First-principles data

Formula; Symmetry; Case; Functional; Result
SnMnGeO6; P4_2nm, no. 102; (1 0 0) face, top layer 2 O, then O; r²SCAN+U; half the trace of the surface stress tensor (tensile positive) 1.6 N/m
BaBeB4O8; P63mc; -; DFT-r2SCAN; net spin moment 0.0 μB per atom